crystal; space group; theory; result
C6H4Br2O2Se; Pc; r²SCAN+D3(BJ)-ATM; "cell volume V 418.9 Å³; number of atoms in the cell 30; volume per atom 13.96 Å³"
Lu2BiO2; I4/mmm; HSE06; "volume of the unit cell (10 atoms) 192.2 Å³; volume per atom 19.22 Å³"
rubidium manganese iron oxide (Rb6MnFeO5); Cm; PBE+U; "unit cell volume 626.1 Å³; number of atoms in the cell 26"
lanthanum iridium tin antimonide (LaIr2SnSb); P4/nmm; r2SCAN; "conventional cell volume 216.9 Å³; number of formula units Z 2"
ThSi2; I41/amd; PBEsol; "unit cell volume (12 atoms) 239.8 Å³; volume per atom 19.98 Å³"
sodium aluminum selenide (NaAlSe2); C2/c; HISS; "volume of the unit cell 402.6 Å³; number of formula units Z 4"
Nb3P4; Immm; PBEsol; "volume of the unit cell 210.7 Å³; number of atoms in the cell 14"
calcium yttrium hafnium selenide (CaY2HfSe6); C2/m; r²SCAN+rVV10; conventional cell volume (Z = 2) 560.0 Å³